First-principles data

Q: What does r2SCAN with HSE06 band edges give for N on S's site in CuAlTeS (space group Cc) (in the growth that favours it most) (remark: further charges may be stable)?
A: The defect formation energy of the 0 charge state for EF at the valence band edge is 2.59 eV and the defect formation energy of the -1 charge state for EF at the valence band edge is 2.94 eV.

Q: What does r2SCAN+rVV10 with HSE06 band edges give for F on Se's site in LaBi3Se6 (space group P21/m) (site 2e at 0.97 0.25 0.11, in the growth that favours it most) (remark: further charges may be stable)?
A: The defect formation energy of the +1 charge state for EF at the valence band edge is 0.15 eV and the defect formation energy of the -1 charge state for EF at the valence band edge is 2.71 eV.

Task: estimate the r2SCAN+rVV10 with HSE06 band edges result for the Ba self-interstitial in BaAgSb (space group P63/mmc) (defect formation energy minimized over growth conditions).
Answer: defect formation energy of the +2 charge state for EF at the valence band edge 3.28 eV

Q: What does r2SCAN with HSE06 band edges give for a substitutional O impurity at the N site in Ca3N2 (space group R-3c) (defect formation energy minimized over growth conditions) (remark: further charges may be stable)?
A: The defect formation energy of the +1 charge state for EF at the valence band edge is -0.92 eV and the defect formation energy of the 0 charge state for EF at the valence band edge is 0.78 eV.

Task: estimate the r2SCAN with HSE06 band edges result for a substitutional N impurity at the O site in ordered In1.5Al0.5O3 (space group R-3) (at (0.02, 0.2, 0.4), Wyckoff 18f, defect E_form minimized over allowed chemical potentials).
Answer: defect formation energy of the +3 charge state for EF at the valence band edge -0.23 eV, defect formation energy of the +1 charge state for EF at the valence band edge 1.84 eV, defect formation energy of the 0 charge state for EF at the valence band edge 3.04 eV and defect formation energy of the -1 charge state for EF at the valence band edge 5.15 eV

Task: estimate the r2SCAN with HSE06 band edges result for an O vacancy in Ta2O3(TeO3)2 (space group P21/c) (4e site at (0.28, 0.07, 0.91), most favorable growth conditions for the defect) (remark: further charges may be stable).
Answer: defect formation energy of the +2 charge state for EF at the valence band edge -3.97 eV, defect formation energy of the +1 charge state for EF at the valence band edge -0.92 eV and defect formation energy of the 0 charge state for EF at the valence band edge 1.54 eV

Q: What does r2SCAN+rVV10 with HSE06 band edges give for a substitutional Y impurity at the Sr site in rock salt SrSe (space group Fm-3m) (defect formation energy minimized over growth conditions) (remark: further charges may be stable)?
A: The defect formation energy of the +1 charge state for EF at the valence band edge is -2.46 eV and the defect formation energy of the 0 charge state for EF at the valence band edge is 0.54 eV.

Q: What does r2SCAN with HSE06 band edges give for Al on Zn's site in Sr2ZnS3 (space group Pnma) (in the growth that favours it most) (remark: further charges may be stable)?
A: The defect formation energy of the +1 charge state for EF at the valence band edge is -2.05 eV.